* Sr<sub>5</sub>Zn<sub>3</sub> (space group P4/mmm): r2SCAN formation energy -0.14 eV/atom
* CsScVF<sub>6</sub> (space group Imma): HSE06 largest magnitude of the magnetisation integrated over one V-centred atomic sphere 2.26 μ_B
* HfTaAl<sub>6</sub> (space group I4mm): r2SCAN, from the Fermi surface ⟨ħω_p⟩ 4.54 eV
* Ca<sub>2</sub>Bi<sub>2</sub>Se<sub>5</sub> (space group P-3m1): HSE06 calculated VBM–CBM gap 1.30 eV
* sinoite (Si<sub>2</sub>N<sub>2</sub>O), (010) in-plane biaxial strain of -1.5%: PET-OMAD-S (machine-learned potential) elastic strain energy 5.241 meV per atom, average in-plane normal stress (+ tensile, − compressive) -4.598 GPa
* Li2SrSiO4 (space group I-42m): r2SCAN hull distance 10 meV per atom, cohesive energy 5.51 eV/atom, crystallographic density D<sub>x</sub> 3.62 g/cm³
* C<sub>14</sub>H<sub>18</sub>Au<sub>2</sub>Cl<sub>4</sub>N<sub>2</sub> (space group C2/m): optB88-vdW calculated VBM–CBM gap 1.61 eV
* NaNO (space group P2<sub>1</sub>/c), F<sub>O</sub> center, 4e site (0.03, 0.15, 0.86): HSE06 transition level ε(+/0) measured from the VBM 1.48 eV, transition level ε(+/0) measured down from the CBM 3.41 eV, transition level ε(0/-) measured from the VBM 2.73 eV, transition level ε(0/-) measured down from the CBM 2.17 eV
* CsPO<sub>2</sub>F<sub>2</sub> (space group Pnma), holes: r2SCAN+SOC (remark: The holes are so heavy that they may hop rather than move in bands, which the calculation assumes) 900 K Seebeck coefficient when doped to 1e+18 carriers per cubic centimeter 845 μV K⁻¹, 900 K Seebeck coefficient when doped to 1e+19 carriers per cubic centimeter 647 μV K⁻¹, 900 K Seebeck coefficient when doped to 1e+20 carriers per cubic centimeter 448 μV K⁻¹, 900 K Seebeck coefficient when doped to 1e+21 carriers per cubic centimeter 247 μV K⁻¹
* Ni3CoTe8 (space group C2/m): r2SCAN+rVV10 absorption cross section per particle volume (C<sub>abs</sub>/V) for a small sphere immersed in water, 400 to 700 nm 19 μm²/μm³, absorption cross section per particle volume (C<sub>abs</sub>/V) for a small sphere immersed in water, 700 to 1350 nm 4.5 μm²/μm³
* RhZnGa (space group Pmmm): r2SCAN Ga 4p electron count per atom (filled states) 2.2, occupied Ga 4p band center relative to the Fermi level -3.87 eV
* Sc<sub>2</sub>ZrZnC (space group P4/mmm): r2SCAN C 2p electron count per atom (filled states) 3.5, occupied C 2p band center relative to the Fermi level -2.63 eV
* WTi<sub>3</sub>CN (space group Amm2): r2SCAN calculated VBM–CBM gap 0.00 eV
* Sc<sub>2</sub>MnGaC (space group P4/mmm): r2SCAN NN Mn–C separation 1.97 Å, NN Sc–C separation 2.24 Å, NN Sc–Ga separation 2.99 Å
* HgInBF4 (space group C2/m): r2SCAN+SOC SOC-induced valence-band spin splitting 0.00 meV, k-linear spin-splitting coefficient of the valence band 0.00 eV Å, energy separation of the spin-split conduction bands 0.00 meV, conduction-band spin-splitting constant α 0.00 eV Å
* LuCo<sub>2</sub>Si<sub>2</sub> (space group I4/mmm): PBEsol electrical resistivity of a square nanowire 8 nm wide at 300 K 19.5 μΩ·cm